Computed values

* hexagonal Zr6Sb2Se [P-62m, no. 189]: DFT-r2SCAN volume of the unit cell 194.8 Å³, number of atoms in the cell 9
* rhombohedral In2PBi [R3m, no. 160]: DFT-PBEsol volume of the unit cell (hexagonal axes, Z = 3) 372.5 Å³
* tetragonal ZnTiGa2 [P4/mmm, no. 123]: MS2 volume of the unit cell 58.88 Å³, number of formula units Z 1
* cubic Pd [Im-3m, no. 229]: DFT-PBEsol volume of the unit cell 29.45 Å³, number of atoms in the cell 2
* CaNi2SiAs [I4mm]: DFT-r2SCAN volume of the unit cell 155.8 Å³, number of atoms in the cell 10
* hexagonal CaCu2Zn [P6_3/mmc, no. 194]: DFT-r2SCAN volume of the unit cell 149.5 Å³, number of atoms in the cell 8
* MgSnN2 [P3m1]: DFT-PBEsol volume of the unit cell (4 atoms) 56.18 Å³
* tetragonal InAgO [P4/mmm, no. 123]: DFT (LDA) volume of the unit cell (Z = 1) 49.03 Å³
* triclinic LiLa2YTa2O8F4 [P-1, no. 2]: DFT-r2SCAN volume of the unit cell 475.2 Å³, number of formula units Z 2
* Y2Hf2GeSi [P4mm]: DFT (LDA) volume of the unit cell (6 atoms) 127.8 Å³
* tetragonal Hf2ZrCo3 [P4/mmm, no. 123]: DFT (LDA) (remark: doubtful) volume of the unit cell 88.22 Å³, number of atoms in the cell 6
* tetragonal NiZnSi [P4/nmm, no. 129]: DFT-r2SCAN volume of the unit cell 79.02 Å³, number of atoms in the cell 6, volume per atom 13.17 Å³
* tetragonal ThRu2Ge2 [I4/mmm, no. 139]: DFT-r2SCAN volume of the unit cell 182.5 Å³, number of formula units Z 2
* monoclinic Ru(Se2O5)(SeO4) [Cc, no. 9]: DFT-r2SCAN volume of the unit cell 786.2 Å³, number of atoms in the cell 52
* hexagonal Co3Cu [P6_3/mmc, no. 194]: DFT-r2SCAN volume of the unit cell 87.68 Å³, number of formula units Z 2
* monoclinic Rb4Hg2O [C2/m, no. 12]: DFT-PBEsol volume of the unit cell 526.8 Å³, number of formula units Z 2